Computed values

CrB-type nickel monoboride, [100], [010] shear strain component = +6.75% / HSEsol / lowest optical phonon at the zone centre (negative if imaginary) 207.2 cm⁻¹